Within r²SCAN+rVV10, trigonal AgScTe₂ (P3m1) is found to have a shear modulus of 14 GPa and a modulus of elasticity of 38 GPa.

Ba(110)/LaB₆(111) (calcium hexaboride structure) was studied in r²SCAN+rVV10, where its interfacial work of separation equals 1.27 J m⁻², its metal–substrate work of adhesion Wa (not exceeding 2σ_metal) equals 0.80 J m⁻², its angle of contact equals 0 degrees and its equilibrium interfacial distance d0 equals 2.40 Å.

orthorhombic Ca₂CuN (Cmcm) was studied in r²SCAN, where its ΔHf equals -0.6 eV/atom.

Holes in the valence band of trigonal TlAlMo₂O₈ (P3̄m1) was studied in r²SCAN + SOC, where its Seebeck coefficient at 900 K and a carrier concentration of 1e+18 cm⁻³ equals 867 uV/K, its Seebeck coefficient at 900 K and a carrier concentration of 1e+19 cm⁻³ equals 669 uV/K, its Seebeck coefficient at 900 K and a carrier concentration of 1e+20 cm⁻³ equals 471 uV/K and its Seebeck coefficient at 900 K and a carrier concentration of 1e+21 cm⁻³ equals 276 uV/K.

Within r²SCAN, tetragonal TaNb₂B₂ (P4/mbm) is found to have a shear modulus of 186 GPa and a modulus of elasticity of 450 GPa.

Within r²SCAN+rVV10, monoclinic Li₃Ba₂US₆ (C2/m) is found to have a Vzz(Ba) of -6.75 ×10²¹ V/m², a ηQ(Ba) of 0.88, a modulus of the barium nuclear quadrupole coupling e²Qq/h of 38.5 MHz and a highest nuclear quadrupole resonance frequency of barium of 21.6 MHz.

Within r²SCAN, triclinic Gd₃Lu₅O₁₂ (P1) is found to have a bulk/shear modulus ratio of 2.29, a longitudinal wave velocity of 5.27 km/s, a vt of 2.77 km/s, a mean sound speed of 3.10 km/s, a T_Debye of 378 K and a κph,min of 1.0 W/(m K).

cubic LaYZnAl (F4̄3m) was studied in r²SCAN, where its La 5d PDOS per atom integrated over occupied states equals 2.7, its centroid of the occupied La 5d PDOS (EF = 0) equals -1.79 eV, its La 4f PDOS per atom integrated over occupied states equals 0.2, its centroid of the occupied La 4f PDOS (EF = 0) equals -0.86 eV, its Y 4d PDOS per atom integrated over occupied states equals 2.1 and its centroid of the occupied Y 4d PDOS (EF = 0) equals -1.67 eV.